First-principles data

SrCa3Si2 [Pmc21], holes by HSE06 with spin–orbit coupling => thermoelectric power at 600 K and a carrier density of 1e+18 cm⁻³ 581 μV/K, thermoelectric power at 600 K and a carrier density of 1e+19 cm⁻³ 385 μV/K, thermoelectric power at 600 K and a carrier density of 1e+20 cm⁻³ 199 μV/K, thermoelectric power at 600 K and a carrier density of 1e+21 cm⁻³ 73 μV/K
indium(I) tetrafluoroborate [Pnma], negative charge carriers (e⁻) by HSE06 with spin–orbit coupling => thermoelectric power at 600 K and a carrier density of 1e+18 cm⁻³ -617 μV/K, thermoelectric power at 600 K and a carrier density of 1e+19 cm⁻³ -419 μV/K, thermoelectric power at 600 K and a carrier density of 1e+20 cm⁻³ -228 μV/K, thermoelectric power at 600 K and a carrier density of 1e+21 cm⁻³ -86 μV/K
SnGe₂F₆ [C2/c], negative charge carriers (e⁻) by r²SCAN with spin–orbit coupling => thermoelectric power at 600 K and a carrier density of 1e+18 cm⁻³ -657 μV/K, thermoelectric power at 600 K and a carrier density of 1e+19 cm⁻³ -459 μV/K, thermoelectric power at 600 K and a carrier density of 1e+20 cm⁻³ -266 μV/K, thermoelectric power at 600 K and a carrier density of 1e+21 cm⁻³ -102 μV/K
YBO3 [Cmcm], holes by HSE06 with spin–orbit coupling => thermoelectric power at 600 K and a carrier density of 1e+18 cm⁻³ 772 μV/K, thermoelectric power at 600 K and a carrier density of 1e+19 cm⁻³ 574 μV/K, thermoelectric power at 600 K and a carrier density of 1e+20 cm⁻³ 376 μV/K, thermoelectric power at 600 K and a carrier density of 1e+21 cm⁻³ 179 μV/K